Calculated properties

* Li₄Mn₃VS₈ (R3̄m): HSE06 theoretical energy gap for one spin direction 2.61 eV
* Ce2N2H (P-3m1): HSE06 theoretical energy gap for one spin direction 2.89 eV
* Ru₂IrO₆ (P321): HSE06 theoretical energy gap for one spin direction 1.41 eV
* Ca₃PuTi₄O₁₂ (Pm): HSE06 theoretical energy gap for one spin direction 4.47 eV